Calculated properties

Calculations on Ge2 La1 Pt2 (No. 11) with DFT (r2SCAN) yield a main component V_zz of the EFG tensor at La of 2.68 ×10²¹ V/m², an EFG asymmetry parameter η at the La site of 0.33, a modulus of the lanthanum nuclear quadrupole coupling e²Qq/h of 13.3 MHz and a highest-frequency La NQR line of 2.83 MHz. With DFT (r2SCAN), we obtain for Bi1 Pd9 Ti2 (No. 123) a main component V_zz of the EFG tensor at Ti of -0.30 ×10²¹ V/m², an EFG asymmetry parameter η at the Ti site of 0.00, a modulus of the titanium nuclear quadrupole coupling e²Qq/h of 1.78 MHz, a highest-frequency Ti NQR line of 0.381 MHz, a main component V_zz of the EFG tensor at Bi of 8.39 ×10²¹ V/m² and an EFG asymmetry parameter η at the Bi site of 0.00. Calculations on Cl5 F1 Nb1 Rb2 (No. 107) with r²SCAN+rVV10 yield a main component V_zz of the EFG tensor at Rb of 1.37 ×10²¹ V/m², an EFG asymmetry parameter η at the Rb site of 0.63, a modulus of the rubidium nuclear quadrupole coupling e²Qq/h of 4.42 MHz, a highest-frequency Rb NQR line of 2.35 MHz, a main component V_zz of the EFG tensor at Nb of 3.79 ×10²¹ V/m² and an EFG asymmetry parameter η at the Nb site of 0.00. Calculations on C6H5N3OS (P21) with r²SCAN+rVV10 yield a main component V_zz of the EFG tensor at O of -16.4 ×10²¹ V/m², an EFG asymmetry parameter η at the O site of 0.13, a modulus of the oxygen nuclear quadrupole coupling e²Qq/h of 10.1 MHz, a highest-frequency O NQR line of 3.03 MHz, a main component V_zz of the EFG tensor at S of 21.1 ×10²¹ V/m² and an EFG asymmetry parameter η at the S site of 0.67. Calculations on Ag2 Al1 Ga6 (No. 146) with DFT (r2SCAN) yield a main component V_zz of the EFG tensor at Al of -0.66 ×10²¹ V/m², an EFG asymmetry parameter η at the Al site of 0.00, a modulus of the aluminum nuclear quadrupole coupling e²Qq/h of 2.35 MHz and a highest-frequency Al NQR line of 0.705 MHz. With r²SCAN+rVV10, we obtain for As3 Ba5 H1 (No. 193) a main component V_zz of the EFG tensor at As of 6.14 ×10²¹ V/m², an EFG asymmetry parameter η at the As site of 0.13, a modulus of the arsenic nuclear quadrupole coupling e²Qq/h of 46.2 MHz, a highest-frequency As NQR line of 23.1 MHz, a main component V_zz of the EFG tensor at H of 0.034 ×10²¹ V/m² and an EFG asymmetry parameter η at the H site of 0.00. With DFT (r2SCAN), we obtain for Co1 Ir2 Ni5 (No. 55) a main component V_zz of the EFG tensor at Co of 0.34 ×10²¹ V/m², a modulus of the cobalt nuclear quadrupole coupling e²Qq/h of 3.46 MHz and a highest-frequency Co NQR line of 0.741 MHz. With DFT (r2SCAN), we obtain for Co3 Ir2 Ni2 (No. 12) a main component V_zz of the EFG tensor at Ni of -1.26 ×10²¹ V/m², an EFG asymmetry parameter η at the Ni site of 0.26, a modulus of the nickel nuclear quadrupole coupling e²Qq/h of 4.92 MHz and a highest-frequency Ni NQR line of 2.49 MHz. Calculations on Ba2 Bi1 Pa1 S6 (No. 12) with r²SCAN+rVV10 yield a main component V_zz of the EFG tensor at Ba of -6.44 ×10²¹ V/m², an EFG asymmetry parameter η at the Ba site of 0.62, a modulus of the barium nuclear quadrupole coupling e²Qq/h of 36.8 MHz, a highest-frequency Ba NQR line of 19.5 MHz, a main component V_zz of the EFG tensor at Bi of -2.09 ×10²¹ V/m² and an EFG asymmetry parameter η at the Bi site of 0.45. With DFT (r2SCAN), we obtain for Al1 As2 Ni7 Sn2 (No. 139) a main component V_zz of the EFG tensor at As of -9.78 ×10²¹ V/m², an EFG asymmetry parameter η at the As site of 0.00, a modulus of the arsenic nuclear quadrupole coupling e²Qq/h of 73.5 MHz and a highest-frequency As NQR line of 36.8 MHz. Calculations on Cs2LiEuCl6 (Fm-3m) with r²SCAN+rVV10 yield a main component V_zz of the EFG tensor at Cs of -0.26 ×10²¹ V/m², an EFG asymmetry parameter η at the Cs site of 0.00, a modulus of the cesium nuclear quadrupole coupling e²Qq/h of 0.022 MHz, a highest-frequency Cs NQR line of 0.005 MHz, a main component V_zz of the EFG tensor at Li of 0.00 ×10²¹ V/m² and a main component V_zz of the EFG tensor at Cl of 4.23 ×10²¹ V/m². Calculations on Mg1 S3 Sc2 (No. 62) with DFT (r2SCAN) yield a main component V_zz of the EFG tensor at Mg of 0.08 ×10²¹ V/m², an EFG asymmetry parameter η at the Mg site of 0.81, a modulus of the magnesium nuclear quadrupole coupling e²Qq/h of 0.363 MHz and a highest-frequency Mg NQR line of 0.099 MHz. Calculations on Ge1 S3 Sc6 (No. 11) with DFT (r2SCAN) yield a main component V_zz of the EFG tensor at Ge of -6.40 ×10²¹ V/m², an EFG asymmetry parameter η at the Ge site of 0.45, a modulus of the germanium nuclear quadrupole coupling e²Qq/h of 30.4 MHz and a highest-frequency Ge NQR line of 4.98 MHz. Calculations on Al1 Au4 Ba2 In2 (No. 139) with DFT (r2SCAN) yield a main component V_zz of the EFG tensor at Ba of 1.12 ×10²¹ V/m², an EFG asymmetry parameter η at the Ba site of 0.00, a modulus of the barium nuclear quadrupole coupling e²Qq/h of 6.41 MHz, a highest-frequency Ba NQR line of 3.20 MHz, a main component V_zz of the EFG tensor at In of 0.14 ×10²¹ V/m² and an EFG asymmetry parameter η at the In site of 0.00. With DFT (r2SCAN), we obtain for Ga2 Ni8 P1 (No. 71) a main component V_zz of the EFG tensor at Ga of -2.20 ×10²¹ V/m², an EFG asymmetry parameter η at the Ga site of 0.08, a modulus of the gallium nuclear quadrupole coupling e²Qq/h of 9.08 MHz, a highest-frequency Ga NQR line of 4.55 MHz, a main component V_zz of the EFG tensor at P of 5.40 ×10²¹ V/m² and an EFG asymmetry parameter η at the P site of 0.11. With r²SCAN+rVV10, we obtain for Rb2HfI4Br2 (I4/mmm) a main component V_zz of the EFG tensor at Br of 11.1 ×10²¹ V/m², an EFG asymmetry parameter η at the Br site of 0.00, a modulus of the bromine nuclear quadrupole coupling e²Qq/h of 82.6 MHz and a highest-frequency Br NQR line of 41.3 MHz. Calculations on As3 Bi1 S6 (No. 11) with r²SCAN+rVV10 yield a main component V_zz of the EFG tensor at Bi of 16.2 ×10²¹ V/m², an EFG asymmetry parameter η at the Bi site of 0.60, a modulus of the bismuth nuclear quadrupole coupling e²Qq/h of 166 MHz and a highest-frequency Bi NQR line of 26.8 MHz. Calculations on Au3 Cu4 Ga2 (No. 12) with DFT (r2SCAN) yield a main component V_zz of the EFG tensor at Ga of 2.06 ×10²¹ V/m², an EFG asymmetry parameter η at the Ga site of 0.48, a modulus of the gallium nuclear quadrupole coupling e²Qq/h of 8.53 MHz and a highest-frequency Ga NQR line of 4.42 MHz. With DFT (r2SCAN), we obtain for O13 Rb2 Zr6 (No. 12) a main component V_zz of the EFG tensor at Rb of 5.37 ×10²¹ V/m², an EFG asymmetry parameter η at the Rb site of 0.39, a modulus of the rubidium nuclear quadrupole coupling e²Qq/h of 17.3 MHz and a highest-frequency Rb NQR line of 8.88 MHz. With r²SCAN+U+rVV10, we obtain for Br8 Cd1 Fe2 K1 (No. 12) a main component V_zz of the EFG tensor at Fe of 11.4 ×10²¹ V/m² and an EFG asymmetry parameter η at the Fe site of 0.30. Calculations on Sr2Pd2Bi (C2/c) with r²SCAN+rVV10 yield a main component V_zz of the EFG tensor at Sr of 4.53 ×10²¹ V/m², an EFG asymmetry parameter η at the Sr site of 0.58, a modulus of the strontium nuclear quadrupole coupling e²Qq/h of 33.4 MHz, a highest-frequency Sr NQR line of 5.41 MHz, a main component V_zz of the EFG tensor at Pd of 14.3 ×10²¹ V/m² and an EFG asymmetry parameter η at the Pd site of 0.44. Calculations on Au2 La1 Y1 (No. 38) with DFT (r2SCAN) yield a main component V_zz of the EFG tensor at La of 3.87 ×10²¹ V/m², an EFG asymmetry parameter η at the La site of 0.58, a modulus of the lanthanum nuclear quadrupole coupling e²Qq/h of 19.3 MHz, a highest-frequency La NQR line of 3.99 MHz, a main component V_zz of the EFG tensor at Y of -1.43 ×10²¹ V/m² and an EFG asymmetry parameter η at the Y site of 0.51. Calculations on Sb1 Sn2 Te4 (No. 65) with r²SCAN+rVV10 yield a main component V_zz of the EFG tensor at Sn of -3.54 ×10²¹ V/m², an EFG asymmetry parameter η at the Sn site of 0.09, a main component V_zz of the EFG tensor at Sb of 2.78 ×10²¹ V/m², an EFG asymmetry parameter η at the Sb site of 0.96, a modulus of the antimony nuclear quadrupole coupling e²Qq/h of 36.5 MHz and a highest-frequency Sb NQR line of 9.73 MHz. With DFT (r2SCAN), we obtain for SrVHTeO6 (P21/c) a main component V_zz of the EFG tensor at Te of -57.5 ×10²¹ V/m² and an EFG asymmetry parameter η at the Te site of 0.29.